crystal & space group & method & result \\
\hline
intermetallic CaCoGa5 & P4/mmm, #123 & r2SCAN & ε″ (interband, 3 eV) 17; ε″ (interband, 5 eV) 5.7 \\
intermetallic CaLaGa & P6_3/mmc, #194 & r2SCAN & volumetric mass density 4.78 g/cm3; energy relative to competing phases -48 meV atom⁻¹; cohesion energy 3.47 eV atom⁻¹; density of states at the Fermi energy 0.11 per eV per atom \\